Calculated properties

Calculations on Ni$_{2}$Cu$_{3}$ [R$\bar{3}$m] (double counting: fixed, bands: pbesol, kelvin: 600) with PBEsol+DMFT at 600 K with a fixed double counting yield a magnetic ions' share of the states at the poorer edge of the gap by DMFT, taken as 0 if there is no gap or a wide band sets it of 0.00 % and an electronic heat capacity coefficient by DMFT of 23.5 mJ/(mol K²). With PBEsol+DMFT at 600 K with a fixed double counting, we obtain for Zr2Nb2C3 [C2/m] a magnetic ions' share of the states at the poorer edge of the gap by DMFT, taken as 0 if there is no gap or a wide band sets it of 0.00 % and an electronic heat capacity coefficient by DMFT of 5.6 mJ/(mol K²). Calculations on Ti3NiCu2 [P-3m1] (double counting: fixed, bands: pbesol, kelvin: 600) with PBEsol+DMFT at 600 K with a fixed double counting yield a magnetic ions' share of the states at the poorer edge of the gap by DMFT, taken as 0 if there is no gap or a wide band sets it of 0.00 % and an electronic heat capacity coefficient by DMFT of 29.4 mJ/(mol K²). With PBEsol+DMFT at 600 K with a fixed double counting, we obtain for Ti$_{2}$GaN MAX phase a magnetic ions' share of the states at the poorer edge of the gap by DMFT, taken as 0 if there is no gap or a wide band sets it of 0.00 % and an electronic heat capacity coefficient by DMFT of 5.00 mJ/(mol K²). Calculations on Co$_{3}$NiAlSi$_{3}$ [P1] (double counting: fixed, bands: r2scan, kelvin: 600) with r²SCAN+DMFT at 600 K with a fixed double counting yield a magnetic ions' share of the states at the poorer edge of the gap by DMFT, taken as 0 if there is no gap or a wide band sets it of 0.00 % and an electronic heat capacity coefficient by DMFT of 3.2 mJ/(mol K²). Calculations on HfCoGa [P$\bar{6}$2m] with PBEsol+DMFT at 600 K with a fixed double counting yield a magnetic ions' share of the states at the poorer edge of the gap by DMFT, taken as 0 if there is no gap or a wide band sets it of 0.00 % and an electronic heat capacity coefficient by DMFT of 6.69 mJ/(mol K²). Calculations on Ti$_{4}$FeSb$_{2}$ [I4/mcm] with r²SCAN+DMFT at 600 K with a fixed double counting yield a magnetic ions' share of the states at the poorer edge of the gap by DMFT, taken as 0 if there is no gap or a wide band sets it of 0.00 % and an electronic heat capacity coefficient by DMFT of 27.72 mJ/(mol K²). With r²SCAN+DMFT at 600 K with a fixed double counting, we obtain for NbVSi4 [P2] a magnetic ions' share of the states at the poorer edge of the gap by DMFT, taken as 0 if there is no gap or a wide band sets it of 0.00 % and an electronic heat capacity coefficient by DMFT of 7.02 mJ/(mol K²). Calculations on Ti6Bi2P [P-62m] with r²SCAN+DMFT at 600 K with a fixed double counting yield a magnetic ions' share of the states at the poorer edge of the gap by DMFT, taken as 0 if there is no gap or a wide band sets it of 0.00 % and an electronic heat capacity coefficient by DMFT of 21.69 mJ/(mol K²). With r²SCAN+DMFT at 600 K with a fixed double counting, we obtain for Ti$_{6}$Ga$_{2}$N [P$\bar{3}$m1] (double counting: fixed, bands: r2scan, kelvin: 600) a magnetic ions' share of the states at the poorer edge of the gap by DMFT, taken as 0 if there is no gap or a wide band sets it of 0.00 % and an electronic heat capacity coefficient by DMFT of 25.02 mJ/(mol K²). Calculations on ZrTi$_{5}$C$_{6}$ [C2/m] with PBEsol+DMFT at 600 K with a fixed double counting yield a magnetic ions' share of the states at the poorer edge of the gap by DMFT, taken as 0 if there is no gap or a wide band sets it of 0.00 % and an electronic heat capacity coefficient by DMFT of 5 mJ/(mol K²). Calculations on Ti5N2 [C2/c] with PBEsol+DMFT at 600 K with a fixed double counting yield a magnetic ions' share of the states at the poorer edge of the gap by DMFT, taken as 0 if there is no gap or a wide band sets it of 0.00 % and an electronic heat capacity coefficient by DMFT of 11.69 mJ/(mol K²).